rhombohedral Sb2Te2S (R-3m) / r2SCAN+rVV10 / DOS(E_F) (with SOC) 0.001 per eV per atom
Cs3Rb2UO6 (C2/m) / r2SCAN / DOS(E_F) (with SOC) 0.36 per eV per atom
monoclinic uranium zirconium selenide UZrSe4 (C2/m) / r2SCAN+rVV10 / DOS(E_F) (with SOC) 0.38 per eV per atom
Hf2Pd5Pt5 (C2/m) / r2SCAN / DOS(E_F) (with SOC) 0.63 per eV per atom
cubic hafnium gold carbide Hf3AuC (Pm-3m) / r2SCAN / DOS(E_F) (with SOC) 0.34 per eV per atom
Sc2Ir (Pnma) / r2SCAN / DOS(E_F) (with SOC) 1.02 per eV per atom / cohesive energy with SOC 5.63 eV atom⁻¹
Ti8VSn2 (Immm) / r2SCAN / DOS(E_F) (with SOC) 0.70 per eV per atom
Hf4V2In5 (P2/m) / r2SCAN / DOS(E_F) (with SOC) 0.42 per eV per atom
tetragonal Rh-Pt-Zn compound Rh4PtZn5 (P4/mmm) / r2SCAN / DOS(E_F) (with SOC) 0.38 per eV per atom / cohesive energy with SOC 3.83 eV atom⁻¹
Rh3Pt3Zn2 (Pmmm) / r2SCAN / DOS(E_F) (with SOC) 0.72 per eV per atom / cohesive energy with SOC 4.53 eV atom⁻¹
BaAg2SbAs (P4/nmm) / r2SCAN+rVV10 / DOS(E_F) (with SOC) 0.40 per eV per atom
Pd4SnSi3 (Pm) / r2SCAN / DOS(E_F) (with SOC) 0.26 per eV per atom
tetragonal Mo-Cr-Ir compound MoCrIr2 (P4/mmm) / r2SCAN / DOS(E_F) (with SOC) 0.73 per eV per atom
rhombohedral Ca-Pd-Al-Sn compound CaPd4AlSn2 (R-3m) / r2SCAN / DOS(E_F) (with SOC) 0.38 per eV per atom
NiMnSbO6 (P-31c) / r2SCAN+U / DOS(E_F) (with SOC) 0.41 per eV per atom
triclinic cerium gold iodide CeAuI6 (P-1) / r2SCAN+rVV10 / DOS(E_F) (with SOC) 0.36 per eV per atom